First-principles data

compound  space group  theory  remark  magnetic moment [μB/formula unit]
monoclinic LaSnSb4  P21/m  r²SCAN  -  0.00
cubic Ba7Ca  Fm-3m  r²SCAN  -  0.00
rhombohedral Mn4SbSe8  R-3m  r²SCAN  -  15.00
Hf3V8Sn  P3m1  r²SCAN  -  0.00
cubic Lu2HgS4  Fd-3m  r²SCAN  -  0.00
CrCo8  I4/mmm  LDA  doubtful; another spin order may be lower  7.75
tetragonal Cu2CrO5  I41/a  r²SCAN+U  -  0.00
Li3Au2Tl  P4/mmm  r²SCAN  -  0.00